Computed values

Crystal, Symmetry, Method, Result
cesium mercury scandium bromide (CsHgScBr6), #149, r2SCAN+rVV10, electron density of states mass 1.1 m_e; effective density of conduction states at 300 K 2.9e+19 per cm³; distance to the next conduction band 0.96 eV; hole mass 5.9 m_e; hole density of states mass 11 m_e; effective density of valence states at 300 K 9.1e+20 per cm³
CmZnSbO, P4/nmm, r²SCAN, electron density of states mass 0.34 m_e; effective density of conduction states at 300 K 5.1e+18 per cm³; distance to the next conduction band of its spin 0.81 eV; hole mass 0.31 m_e; hole density of states mass 2.4 m_e; effective density of valence states at 300 K 9.6e+19 per cm³